DFT results

PBEsol gives Ga4PN3 (P-43m) a unit cell volume (Z = 1) of 106.6 Å³ and a volume per atom of 13.33 Å³.

r2SCAN gives Sc3AsSeS (Imm2, orthorhombic) a volume of the conventional unit cell of 234.5 Å³ and a number of atoms in the cell of 12.

r2SCAN predicts that YThP4 (Pmn2_1, orthorhombic) has a unit cell volume (Z = 2) of 247.3 Å³.

RPBE gives AuCu3-type YPt3 a cell volume V of 71.60 Å³ and a number of formula units Z of 1.

LDA predicts that CsPbI3 (caesium lead triiodide) (I4/mcm, tetragonal) has a volume of the unit cell of 892.4 Å³, a number of formula units Z of 4 and a volume per atom of 44.62 Å³.

PBE predicts that Sr3Fe2O5Br2 (I4/mmm) has a cell volume of 439.2 Å³ and a number of atoms in the cell of 24.

PBEsol gives VS (Cmcm) a unit cell volume (8 atoms) of 102.0 Å³ and a volume per atom of 12.76 Å³.

r2SCAN gives La3Co7B2 (C2/m, monoclinic) a unit cell volume (24 atoms) of 339.8 Å³ and a volume per atom of 14.16 Å³.

LDA predicts that YSi (yttrium monosilicide) (P2_1/m, monoclinic) has a volume of the unit cell of 82.23 Å³, a number of formula units Z of 2 and a volume per atom of 20.56 Å³.

r2SCAN+rVV10 predicts that SrP3 (C2/m, monoclinic) has a unit cell volume (32 atoms) of 706.9 Å³.

PBEsol gives B20 chromium monosilicide a volume of the unit cell (8 atoms) of 94.07 Å³ and a volume per atom of 11.76 Å³.

PBEsol+D3 predicts that rocksalt magnesium selenide has a unit-cell volume of 162.0 Å³, a number of formula units Z of 4 and a volume per atom of 20.25 Å³.

HSE06+D3 gives SiH3Cl (silyl chloride) (Cmc2_1, orthorhombic) a volume of the unit cell of 339.4 Å³, a number of atoms in the cell of 20 and a volume per atom of 16.97 Å³.

r2SCAN+D4 predicts that ThNI (P4/nmm) has a unit-cell volume (6 atoms) of 158.8 Å³.

PET-MAD-S 1.6 (machine-learned potential) gives Ti2NbMo3 (R-3m) a unit cell volume (hexagonal axes) of 311.3 Å³, a number of formula units Z of 3 and a volume per atom of 17.29 Å³.

PBEsol gives Zn4TeO3 (P-43m) a unit-cell volume of 120.3 Å³ and a number of atoms in the cell of 8.

SevenNet-l3i5 (machine-learned potential) predicts that LaLuAl2O6 (P4/mmm, tetragonal) has a volume of the conventional unit cell (10 atoms) of 104.9 Å³.

Stillinger-Weber (force field) gives ZnHgTe2 (P-4m2, tetragonal) a conventional cell volume of 123.7 Å³, a number of formula units Z of 1 and a volume per atom of 30.92 Å³.

r2SCAN gives Ba7PbBi2O2 (I4/mmm, tetragonal) a cell volume V (Z = 2) of 857.3 Å³.

r2SCAN gives TmPt4Hg (F-43m) a unit-cell volume of 429.1 Å³ and a number of formula units Z of 4.

MACE-MPA-0 (machine-learned potential) predicts that Tl6VNbO8 (Amm2, orthorhombic) (remark: doubtful: it relaxed to a cell whose proportions differ from the given one's by over 8%) has a unit cell volume (32 atoms) of 796.7 Å³.

PBE gives PbCdTe2 (P3m1, trigonal) a volume of the unit cell of 167.8 Å³ and a number of atoms in the cell of 4.

PET-MAD-S 1.6 (machine-learned potential) predicts that Hg2SeTe (R-3m, rhombohedral) has a unit-cell volume (hexagonal axes) of 313.6 Å³ and a number of formula units Z of 3.

PBEsol gives Ag12Sn3Au (Fmm2, orthorhombic) a volume of the conventional unit cell (64 atoms) of 1137 Å³.